Calculations on PbNbF$_6$ [R-3m] with r2SCAN yield a unit-cell volume (hexagonal axes, Z = 3) of 522.7 Å³.